Calculated properties

Within PBEsol, IrTaO4 in I41md is found to have a calculated band gap of 1.0 eV. C6H20CuMnO16 in P-1 was studied in r2SCAN+U+rVV10, where its Cu 3d orbital occupancy per atom equals 9.2, its DOS-weighted average of E − E_VBM over occupied Cu 3d states equals -1.98 eV, its Mn 3d orbital occupancy per atom equals 5.2, its DOS-weighted average of E − E_VBM over occupied Mn 3d states equals -1.93 eV, its H 1s orbital occupancy per atom equals 0.4 and its DOS-weighted average of E − E_VBM over occupied H 1s states equals -7.36 eV. An Al antisite on the Sc site (AlSc) in monoclinic Sr6Sc2Al4O15 in C2, No. 5 was studied in DD-RSH-CAM, where its (2+/0) thermodynamic transition level above the valence band edge equals 1.96 eV, its (2+/0) thermodynamic transition level below the conduction band edge equals 5.49 eV, its (0/2−) thermodynamic transition level above the valence band edge equals 6.52 eV and its (0/2−) thermodynamic transition level below the conduction band edge equals 0.93 eV. Within HSE06, orthorhombic TaMoB2 in Amm2, No. 38 is found to have a heat of formation of -0.8 eV/atom. orthorhombic TaReSi in Ima2, No. 46 was studied in r2SCAN, where its crystal density equals 14.71 g/cm³, its signed distance to the hull of all other phases (positive above) equals -38 meV/atom, its cohesive energy of the solid equals 7.27 eV/atom and its DOS at the Fermi level equals 0.27 per eV per atom. orthorhombic ZrSi2C3 in Pmm2, No. 25 was studied in r2SCAN, where its volume per atom equals 12 A^3/atom. monoclinic CsMgPO4 (cesium magnesium phosphate) in P2_1/c, No. 14 was studied in r2SCAN, where its cesium electric field gradient (V_zz) equals 2.08 ×10²¹ V/m², its Cs-site field-gradient asymmetry parameter equals 0.41, its magnitude of the Cs quadrupole coupling constant equals 0.173 MHz, its highest ν_NQR(Cs) equals 0.036 MHz, its magnesium electric field gradient (V_zz) equals 0.41 ×10²¹ V/m² and its Mg-site field-gradient asymmetry parameter equals 0.27. In2GaO4 in Fd-3m was studied in r2SCAN+rVV10, where its smallest principal plasma frequency ħω_p equals 3.60 eV, its intermediate principal plasma energy normalized to the largest equals 1, its solar absorptance α_s (flat surface) equals 59 %, its daylight transmittance at a film thickness of 10 nm equals 87 %, its LSPR quality factor −ε′/ε″ (λ = 633 nm) equals 0.02 and its reflectivity at 633 nm equals 18 %. Within r2SCAN+rVV10, RbCdBr2F in P21/m is found to have a volume per atom of 27 A^3/atom. Within r2SCAN+rVV10, C18H15Br2Sb in Fdd2 is found to have a calculated minimum direct band gap of 3.84 eV and a calculated band gap including spin-orbit coupling of 3.82 eV. a monoclinic BaUTiO6(001) slab in P2_1/c, No. 14 (outermost layer O, subsurface TiO) was studied in r2SCAN, where its mean in-plane tensile surface stress equals 0.1 N/m. Within HSE06, the In-H pair (In_Ga–H_i) in GaAs (gallium(III) arsenide) is found to have a μ_spin(q = +1) of 0 μ_B and a μ_spin(q = -1) of 0 μ_B.